First-principles data

ordered Mg0.5Zn0.5O (P4/mmm), under biaxial strain of -1.2% in the (001) plane by GGA-PBEsol -> lattice strain perpendicular to the (001) planes 1.090 %
TiSi2C3 (I-4m2), -0.5% biaxial strain in the (001) plane by GGA-PBEsol -> lattice strain perpendicular to the (001) planes 0.423 %
CuAu-ordered GaP0.5As0.5, under biaxial strain of -3% in the (001) plane by GGA-PBEsol -> lattice strain perpendicular to the (001) planes 2.583 %
α-BeSO4, under biaxial strain of +2% in the (001) plane by GGA-PBEsol -> lattice strain perpendicular to the (001) planes -1.092 %